Computed values

Within r2SCAN, GdHfN2 (R-3m) is found to have a volume of 13.1 Å³ per atom.